Simulation summary

hybrid DFT (HSE06) predicts that Re at the Si position in Bi2O9Si3 (P63/m, #176) (1 in 6) has a lattice constant c of 9.800 Å, a mean distance from the doped site to its 4 nearest neighbours of 1.910 Å and a change in volume per atom of 0.830 %.
r²SCAN+rVV10 with HSE06 band edges gives Se vacancy in CsErZnSe3 (Cmcm) (site 8f at 0 0.38 0.56) (remark: further charges may be stable) a unpaired electrons (charge +2) of 0.00, a unpaired electrons (charge +1) of 1 and a unpaired electrons (charge 0) of 0.00.
r²SCAN+U gives Ca5Co2O12Sc2 (C2, #5) a distance to the next valence band of its spin of 0.00 eV.
DFT (r2SCAN) predicts that V5As (Cmmm) has a volume of 13.3 Å³ per atom.
DFT (r2SCAN) gives B16Co5 (Pmma, #51) a rms displacement along one axis at 298 K (Co) of 0.055 Å and a rms displacement along one axis at 298 K (B) of 0.062 Å.
DFT (r2SCAN) gives Sc3Ag2Zn (P-3m1) an elastic constant (C11) of 149 GPa, an elastic constant (C12) of 61.5 GPa, an elastic constant (C13) of 50.0 GPa, an elastic constant (C33) of 160 GPa, an elastic constant (C44) of 34.1 GPa and an elastic constant (C14) of -15.5 GPa.
DFT (r2SCAN) gives ordered Mg0.5Cd0.5O (I-42d, #122) (remark: signs depend on the cell's orientation) an electrons' part of the Pockels coefficient (r41) of 1.78 pm/V and an electrons' part of the Pockels coefficient (r63) of 1.78 pm/V.
r²SCAN+rVV10 predicts that Ag3KTe2 (C2/m, #12) has a nearest neighbours (Ag–Te) of 2.74 Å and a nearest neighbours (K–Te) of 3.56 Å.
DFT (r2SCAN) gives Cm3SbO7 (Cmcm, #63) an electron density of states mass of 0.44 m_e, an effective density of conduction states at 300 K of 7.3e+18 per cm³, a distance to the next conduction band of its spin of 1.20 eV, a hole mass of 9.2 m_e, a hole density of states mass of 11 m_e and an effective density of valence states at 300 K of 9e+20 per cm³.
hybrid DFT (HSE06) gives barium zinc oxide (Pna21, #33) an electronic permittivity of 3.61, a refractive index of 1.90, a birefringence of 0.064, a reflectance below the gap of 0.096 and an electronic polarisability of 7.58 Å³ per formula unit.
DFT (r2SCAN) predicts that ordered Zr0.25Ti0.75N (Cmmm, #65) has a net moment of 0.00 μB per atom.
DFT (r2SCAN) predicts that Ag6PdZn10 (P-31m, #162) has an absorption of a small sphere in water (400 to 700 nm) of 14 μm²/μm³ and an absorption of a small sphere in water (700 to 1350 nm) of 2.5 μm²/μm³.
r²SCAN+rVV10 predicts that Ni3B(010) (Pnma) on HfSe2(0001) (P-3m1) (remark: this method failed a lab check: work of separation) has a work of separation of 1.53 J/m².
DFT (r2SCAN) predicts that La4N5Y (I4, #79) (at 300 K) has a frequency below which heat is carried in 100 nm grains (50%) of 84 cm-1 and a frequency below which heat is carried in 100 nm grains (90%) of 297 cm-1.
HSE06+D3(BJ) gives C26H12Se8 (P-1, #2) a calculated band gap of 2.31 eV.
r²SCAN+U predicts that NiGeF6 (P-31c) (at 300 K) has a lattice thermal conductivity (a) of 8.1 W/(m K), a lattice thermal conductivity (b) of 8.1 W/(m K) and a lattice thermal conductivity (c) of 10 W/(m K).
r²SCAN+rVV10 predicts that SnTeY2 (I41/amd, #141) has an elastic constant (C11) of 156 GPa, an elastic constant (C12) of 15.7 GPa, an elastic constant (C13) of 15.9 GPa, an elastic constant (C33) of 138 GPa, an elastic constant (C44) of 23.4 GPa and an elastic constant (C66) of 25.8 GPa.
r²SCAN+rVV10 predicts that Ba2AlNpTe5 (Cmc21) has a volume of 36.2 Å³ per atom.
DFT (r2SCAN) predicts that ordered ScCd0.2Zn0.8 (P4/mmm, #123) has a mean Bader charge (Sc) of 1.44 e, a mean Bader charge (Cd) of -1.34 e and a mean Bader charge (Zn) of -1.47 e.
DFT (r2SCAN) predicts that NNi6Pd2 (Fm-3m, #225) has a volume of 11.1 Å³ per atom.
Measurements on SnSe (Pnma) find a density of 6.18 g/cm³ (theoretical (fully dense) density). HSEsol predicts that rock-salt tin(II) selenide (Fm-3m, #225) has a density of 6.27 g/cm³ and an energy above competing phases of 38 meV/atom.
DFT (r2SCAN) gives Mn8N (I4/mmm, #139) a log moment slope with log volume of 0.67 and a hydrostatic bulk modulus of 86.9 GPa.
DFT (r2SCAN) gives CaGa5Pd3 (Cmcm, #63) an interband ε2 (0.5 eV) of 71, an interband ε2 (0.75 eV) of 58, an interband ε2 (1 eV) of 46, an interband ε2 (1.25 eV) of 35, an interband ε2 (1.5 eV) of 25 and an interband ε2 (2 eV) of 15.
DFT (r2SCAN) predicts that Co4ScSn (F-43m, #216) has a calculated band gap with spin-orbit coupling of 0.00 eV.
DFT (r2SCAN) predicts that In3RhZr12 (P4/mmm, #123) has a plasma frequency of 2.51 eV, a rms Fermi velocity of 2.31 ×10⁵ m/s, a resistivity times mean free path of 19.7 ×10⁻¹⁶ Ω m², a lowest plasma frequency of 1.93 eV, a highest plasma frequency of 2.76 eV and a resistivity times mean free path along best axis of 16.4 ×10⁻¹⁶ Ω m².
DFT (r2SCAN) predicts that In4Pd (I4/mmm, #139) has an energy of formation of -0.27 eV per atom.
DFT (PBEsol) predicts that Co4Cr (I4/m, #87) (remark: doubtful; without LO-TO splitting) has a top optical phonon of 267 cm⁻¹.
r²SCAN+rVV10 predicts that C7H6CuN5 (P21, #4) has a hole mass (along b) of 3.9 m_e.
r²SCAN+rVV10 predicts that PuSe3Tl2 (P21/m, #11) has a calculated band gap of 0.22 eV.
DFT (r2SCAN) predicts that a pair made of N at the O position and Ti at the Hf position in monoclinic hafnium dioxide has a binding energy (positive if they attract) (N_O(+2) + Ti_Hf(0) → N_O–Ti_Hf(+2)) of 0.72 eV, a binding energy (positive if they attract) (N_O(-1) + Ti_Hf(0) → N_O–Ti_Hf(-1)) of 0.18 eV, a binding energy (positive if they attract) (N_O(-1) + Ti_Hf(-1) → N_O–Ti_Hf(-2)) of -0.31 eV and a binding energy (positive if they attract) (N_O(-1) + Ti_Hf(-2) → N_O–Ti_Hf(-3)) of -0.58 eV.
r²SCAN+rVV10 predicts that R-3m KErTe2(10-14) on Aea2 Si2CN4(100) has a work of separation of 0.692 J/m², a shortest distance across of 2.29 Å and an interface dipole of -0.763 eV.
MS2 gives AgAsCa2 (Fm-3m, #225) an energy of formation of -0.68 eV per atom.